First-principles data

r²SCAN predicts that hexagonal CaOSeZn (space group No. 186) (at T = 300 K) has a lattice thermal conductivity (a) of 5.9 W/(m K), a lattice thermal conductivity (b) of 5.9 W/(m K) and a lattice thermal conductivity (c) of 4.1 W/(m K).
r²SCAN gives Sr2YCu2GaO7 (space group Ima2) (at 300 K) a lattice thermal conductivity (a) of 2.0 W/(m K), a lattice thermal conductivity (b) of 3.2 W/(m K) and a lattice thermal conductivity (c) of 3.8 W/(m K).
r²SCAN predicts that orthorhombic Ag2AsNa4P (space group No. 38) (at T = 300 K) has a lattice thermal conductivity of 1.4 W/(m K), an isotopically pure lattice thermal conductivity of 1.4 W/(m K), a lattice thermal conductivity in 100 nm grains of 1.1 W/(m K), a lattice thermal diffusivity of 0.76 mm²/s, an isochoric heat capacity of 1.80 MJ/(m³ K) and a heat capacity weighted anharmonic linewidth percent of frequency of 4.6.
r²SCAN gives orthorhombic AlBMg2O5 (space group No. 55) (at T = 600 K) a lattice thermal conductivity of 9.3 W/(m K), an isotopically pure lattice thermal conductivity of 9.5 W/(m K), a lattice thermal conductivity in 100 nm grains of 7.9 W/(m K), a lattice thermal diffusivity of 2.3 mm²/s, an isochoric heat capacity of 4.00 MJ/(m³ K) and a heat capacity weighted anharmonic linewidth percent of frequency of 2.4.
r²SCAN+rVV10 predicts that TlHoSe2 (space group R-3m) (at 600 K) has a lattice thermal conductivity (a) of 0.82 W/(m K), a lattice thermal conductivity (b) of 0.82 W/(m K) and a lattice thermal conductivity (c) of 0.61 W/(m K).
r²SCAN gives hexagonal AgAuO4Y2 (space group No. 187) (at T = 300 K) a lattice thermal conductivity of 13 W/(m K), an isotopically pure lattice thermal conductivity of 13 W/(m K), a lattice thermal conductivity in 100 nm grains of 7.5 W/(m K), a lattice thermal diffusivity of 6.2 mm²/s, an isochoric heat capacity of 2.09 MJ/(m³ K) and a heat capacity weighted anharmonic linewidth percent of frequency of 1.6.
When Al2O3 (phase not stated) is measured, the thermal conductivity is 0.3 W/(cm K), or 30 W/(m K) (300 K). r²SCAN gives kappa-aluminum oxide (at T = 300 K) a lattice thermal conductivity of 8.9 W/(m K), an isotopically pure lattice thermal conductivity of 9.0 W/(m K), a lattice thermal conductivity in 100 nm grains of 6.6 W/(m K), a lattice thermal diffusivity of 3.0 mm²/s, an isochoric heat capacity of 2.94 MJ/(m³ K) and a heat capacity weighted anharmonic linewidth percent of frequency of 1.2.
r²SCAN gives tetragonal AlCu2GaSe4 (space group No. 82) (at T = 300 K) a lattice thermal conductivity (a) of 6.7 W/(m K), a lattice thermal conductivity (b) of 6.7 W/(m K) and a lattice thermal conductivity (c) of 6.8 W/(m K).
r²SCAN+U gives rhombohedral F6MnSn (space group No. 148) (at T = 300 K) a lattice thermal conductivity (a) of 3.2 W/(m K), a lattice thermal conductivity (b) of 3.2 W/(m K) and a lattice thermal conductivity (c) of 4.5 W/(m K).
r²SCAN predicts that hexagonal AgCuO4Sc2 (space group No. 187) (at T = 600 K) has a lattice thermal conductivity (a) of 7.8 W/(m K), a lattice thermal conductivity (b) of 7.8 W/(m K) and a lattice thermal conductivity (c) of 10 W/(m K).
r²SCAN gives tetragonal lanthanum iron arsenide oxide (at T = 600 K) a lattice thermal conductivity (a) of 6.5 W/(m K), a lattice thermal conductivity (b) of 6.5 W/(m K) and a lattice thermal conductivity (c) of 2.7 W/(m K).
r²SCAN predicts that tetragonal GaMgN (space group No. 129) (at T = 600 K) (remark: metallic, and in good metals electrons carry most of the heat; the lattice part leaves out scattering by electrons, so may be too high) has a lattice thermal conductivity of 4.5 W/(m K), an isotopically pure lattice thermal conductivity of 4.5 W/(m K), a lattice thermal conductivity in 100 nm grains of 3.7 W/(m K), a lattice thermal diffusivity of 1.4 mm²/s, an isochoric heat capacity of 3.13 MJ/(m³ K) and a heat capacity weighted anharmonic linewidth percent of frequency of 4.3.